Simulation summary

Within rev-vdW-DF2, H2VO3 (space group C2/c) (no spin) is found to have a density of states within about 0.4 eV of the Fermi energy of 0.349 states/eV per atom and a ΔE with respect to the FM-initialized state of 105.8 meV per V atom.
intermetallic Ta2NbPt3 (space group Pmma) was studied in DFT-r2SCAN, where its unscreened Drude plasma energy equals 4.83 eV, its minimum unscreened plasma energy over polarizations equals 3.37 eV, its lowest bulk plasmon energy equals 14.45 eV, its plasmonic FOM (−Re ε/Im ε) at 633 nm equals 0.15, its solar energy absorption of an opaque layer equals 37 % and its luminous transmittance of a 10 nm thick film equals 17 %.
Na4CoCr3O8 (space group C2/m) was studied in r2SCAN+U, where its energy above hull (E_hull) equals 8 meV atom⁻¹ and its density equals 4.52 g/cc.
Cr2K3P3S12 (space group P2_1/c) was studied in r2SCANh, where its ΔEf equals -0.93 eV/atom.